DFT results

Calculations on pseudobrookite Fe2O5Ti with r2SCAN+U yield an average Bader charge of Fe of 1.94 e, an average Bader charge of Ti of 2.39 e and an average Bader charge of O of -1.25 e.